## Zr3N2O3 in Cmcm
HSE06 results
calculated minimum direct band gap: 4.205 eV

## rhombohedral strontium calcium indium oxide SrCa2In4O9 in R32, no. 155
evGW0@r2SCAN results
calculated minimum direct band gap: 3.209 eV

## B8 barium oxide
DD-r2SCANH results
calculated minimum direct band gap: 4.578 eV
measured: BaO (NaCl type, Fm-3m): smallest direct gap = 3.98 eV (single crystal, 2 K, direct gap at X point)

## trigonal In6TeSe2S3 in P3m1, no. 156, -3% axial strain along [11-20] at fixed cross-section
revPBE0 results
remark: doubtful
calculated minimum direct band gap: 1.223 eV

## PbAt2, 2D slab
HSE12 results
calculated minimum direct band gap: 3.342 eV

## gamma-Si3N4 in Fd-3m, +1.5% uniaxial strain along [111]
HSE06 results
calculated minimum direct band gap: 4.666 eV
measured: unstrained Si3N4 (c (cubic), Fd-3m): band gap = 4.8 eV

## rhombohedral sodium iron oxide NaFeO3 in R-3, no. 148
HSE12 results
calculated minimum direct band gap: 2.864 eV
highest spin magnetic moment among all atomic sites: 2.982 μ_B

## monoclinic iodyl fluoride in Cc, no. 9, ε_biax = +2% in the (010) plane
rVV10 results
calculated minimum direct band gap: 2.516 eV

## zinc-blende Si0.5Ge0.5, +2.25% strain applied along the [110] axis
PBEsol results
calculated minimum direct band gap: 1.348 eV

## Be2Cd2SeTe3 in Fmm2
evGW0@r2SCAN results
calculated minimum direct band gap: 2.485 eV

## PtS in P42/m, +2% biaxial strain in the (100) plane, other dimensions held
CAM-B3LYP results
calculated minimum direct band gap: 4.095 eV
measured: PtS (tetragonal, B17, P42/mmc): band gap = 0.64 eV (polycrystal, thermal gap, p-type)

## LaYO3 in R-3, +0.75% biaxial strain in the (11-20) plane
TASK results
calculated minimum direct band gap: 5.850 eV